First-principles data

r2SCAN+rVV10 predicts that rhombohedral Y7CaSi8Te24 [R3] has a rigidity modulus of 14 GPa and an E-modulus of 35 GPa.